First-principles data

Crystal & Symmetry & System & Functional & Remark & Result \\
\hline
CoFe$_{2}$Si & Immm & - & r2SCAN meta-GGA & - & interband ε2 (3 eV) 15; interband ε2 (5 eV) 7.5 \\
InNbO$_{4}$ (indium orthoniobate) & P2/c & temperature: 300 & Boltzmann equation in PET-MAD, on a structure that the potential relaxed and DFT didn't & - & mean lattice thermal conductivity at 300 K by the Boltzmann equation in a learned potential 9.27 W/(m K); lattice thermal conductivity in its best direction at 300 K by the Boltzmann equation in a learned potential 12.64 W/(m K); lattice thermal conductivity in its worst direction at 300 K by the Boltzmann equation in a learned potential 6.27 W/(m K); ratio of the best direction's lattice thermal conductivity to the worst's at 300 K by the Boltzmann equation in a learned potential 2.02; mean lattice thermal conductivity with one isotope of each element at 300 K by the Boltzmann equation in a learned potential 9.28 W/(m K); mean width of the phonons, as a share of their frequency, at 300 K by the Boltzmann equation in a learned potential 1.86 % \\
HfMoSi4 & P4/mmm & (110) surface, 9.1 Å film & WC & - & density of states within about 0.2 eV of the Fermi level 0.537 states/eV per atom \\
Y$_{6}$Ge$_{2}$SbTe$_{3}$ & C2/m & - & r2SCAN+rVV10 & - & electrons per atom (filled shells, Y 4d) 2.0; electrons per atom (filled shells, Ge 4s) 1.4; band centre from the Fermi level (filled shells, Ge 4s) -8.25 eV; electrons per atom (filled shells, Ge 4p) 3.3; band centre from the Fermi level (filled shells, Ge 4p) -1.82 eV; electrons per atom (filled shells, Sb 5s) 1.5 \\
Mn2TiSi & P4/mmm & - & r2SCAN meta-GGA & - & field gradient Vzz (Mn) -4.36 ×10²¹ V/m²; field gradient's asymmetry (Mn) 0.08; quadrupole coupling size (Mn) 34.8 MHz; highest NQR line (Mn) 10.4 MHz; field gradient Vzz (Ti) -2.66 ×10²¹ V/m²; field gradient's asymmetry (Ti) 0.00 \\
brownmillerite Co$_{2}$Sr$_{2}$O$_{5}$ & Ima2 & - & r2SCAN+U & - & magnetisation 0.16 T; spin polarisation at Fermi level 77 % \\
Al$_{2}$FeCrMg$_{2}$O$_{8}$ & Imm2 & - & optPBE-vdW & not the ground state & volume 10.2 Å³ per atom \\
BiAlIrO6 & P-31c & (10-10) surface, ending in Al (out of AlIr) over half a plane of O, half a plane of O, Ir (out of AlIr) and Bi2O4 & r2SCAN meta-GGA & - & tensile surface stress averaged over directions 0.0 N/m \\
InCuSiTe$_{4}$ & I$\bar{4}$ & - & r2SCAN+rVV10 & - & magnetic moment 0.00 μB per atom \\
Sc$_{2}$O$_{2}$Se & P6$_{3}$/mmc & temperature: 600 K & r2SCAN meta-GGA & - & lattice thermal conductivity 6.3 W/(m K); isotopically pure lattice thermal conductivity 6.4 W/(m K); lattice thermal conductivity in 100 nm grains 5.1 W/(m K); lattice thermal diffusivity 2.3 mm²/s; isochoric heat capacity 2.75 MJ/(m³ K); heat capacity weighted anharmonic linewidth percent of frequency 3.1 \\
C$_{7}$H$_{17}$NO$_{2}$Si & P2$_{1}$ & - & r2SCAN+rVV10 shifted to the HSE06 gap & - & onset of direct absorption at 1 per μm 6.85 eV; calculated onset above band gap 0.32 eV; onset of direct absorption at 10 per μm 7.55 eV; direct absorption at 589 nm 0.00 per μm; efficiency of an ideal solar cell 0.5 μm thick by direct absorption 0.0 % \\
Pt$_{4}$BaB & P6/mmm & - & r2SCAN meta-GGA & - & mean interband ε2 from 800 to 2500 nm 32 \\